DFT results

Crystal; Symmetry; Theory; Result
tetragonal intermetallic Nb7Pt; P4/mmm; rev-vdW-DF2; volume of the unit cell (Z = 1) 141.5 Å³
cubic K; Fm-3m; PET-OMat-S (machine-learned potential); volume of the unit cell (4 atoms) 294.5 Å³
tetragonal intermetallic Sc2Ru; P4/mmm; DFT (PBEsol); "volume of the unit cell (Z = 2) 112.6 Å³; volume per atom 18.77 Å³"
brownmillerite Sr2In2O5; -; SG4; "volume of the unit cell 559.5 Å³; number of atoms in the cell 36"